Computed values

At the r2SCAN+U level, BaCr3(BO3)4 (space group R32, no. 155) shows a cell volume V (hexagonal axes) of 613.2 Å³ and a number of formula units Z of 3.
According to DFT (PBE), Co3Ag3Sn2 (space group R3m, no. 160) has a volume of the conventional unit cell (hexagonal axes) of 401.1 Å³, a number of formula units Z of 3 and a volume per atom of 16.71 Å³.